Computed values

intermetallic BaLaMg4Pt2 [Amm2, orthorhombic]
functional: DFT-r2SCAN
electric field gradient V_zz at Ba: -5.85 ×10²¹ V/m²
Ba-site field-gradient asymmetry parameter: 0.88
modulus of the barium nuclear quadrupole coupling e²Qq/h: 33.4 MHz
highest Ba NQR frequency: 18.7 MHz
electric field gradient V_zz at La: 9.81 ×10²¹ V/m²
La-site field-gradient asymmetry parameter: 0.33

BaSb2Xe5F22 [Fmmm]
functional: DFT-r2SCAN
effective mass of holes in the a direction: 3.1 m_0
hole eff. mass (b direction): 3.1 m_0

MgZn2S3 (magnesium zinc sulfide) [Cmc2_1, orthorhombic]
functional: DFT-r2SCAN
mean Bader charge on magnesium atoms: 1.68 e
mean Bader charge on zinc atoms: 0.97 e
mean Bader charge on sulfur atoms: -1.21 e

tetragonal LaSeF
functional: HLE17
hole effective mass m_h* harmonically averaged over directions: 1.616 m_0